Mg2CaS3 (P-3m1); DFT-PBEsol; unit-cell volume: 113.8 Å³; number of formula units Z: 1
Cu2NI (I-4m2); DFT (LDA); unit-cell volume: 148.8 Å³; number of atoms in the cell: 8; volume per atom: 18.60 Å³
Co2ULiB8 (Pmc21); DFT-r2SCAN; unit-cell volume: 215.3 Å³; number of formula units Z: 2; volume per atom: 8.970 Å³
In2PAs (Pmn21); PET-MAD-S 1.6 (machine-learned potential); unit-cell volume: 432.4 Å³; number of formula units Z: 4